compound	symmetry	method	CIE L*	a*	yellowness (b*)	C* value in CIELAB color space
ScMg₂Sn₂	Cmcm, #63	r²SCAN	85	1	1	1
ScAsS	P4/nmm	r²SCAN	75	-3	6	7
YCo6Sn6	P6/mmm	r²SCAN	76	-1	3	3
La₄BiAsTe₂	P2/m, #10	r²SCAN+rVV10	61	-1	-4	4